First-principles data

Calculations on AgMnSe₄Zn₂ (space group I-42m) with DFT-r2SCAN yield an average on-site IFC (Ag) of 60 N/m, an average on-site IFC (Zn) of 89 N/m, an average on-site IFC (Mn) of 117 N/m and an average on-site IFC (Se) of 117 N/m.
Calculations on MgSbSe₃ (space group R-3) with r²SCAN+D3(BJ) yield an enthalpy of formation of -0.60 eV per atom.
Calculations on CsMo₆N₃₉Na₂Ti₃₀ (space group P-3) with DFT-r2SCAN yield a computed band gap Eg of 0.00 eV.
Calculations on Si (space group P21/m) with DFT-r2SCAN yield a high-frequency dielectric constant ε∞ of 11.9, a lattice contribution to the static dielectric constant of 0.04, a n of 3.45, a birefringence magnitude of 0.175, an electronic zero-frequency reflectivity R(0) of 0.303 and an electronic polarizability of 3.87 Å³ per formula unit. In experiments on Si (Fd-3m), the electronic permittivity is 11.9 (300 K). In experiments on Si (diamond, Fd-3m), the refractive index is 3.4 (300 K).